La12Ga9Ge11 in Amm2, orthorhombic
functional: DFT (r2SCAN)
energy above the hull (EAH): 16 meV per atom
cohesion energy: 4.47 eV atom⁻¹
DOS at the Fermi level: 0.37 per eV per atom
γ_band: 27.8 mJ/(mol K²)
theoretical density: 6.64 g/cm^3

NdCoSi2 in Cmcm, orthorhombic
functional: DFT (r2SCAN)
energy above the hull (EAH): 0.0 meV per atom
DOS at the Fermi level: 0.47 per eV per atom
γ_band: 4.40 mJ/(mol K²)
theoretical density: 6.29 g/cm^3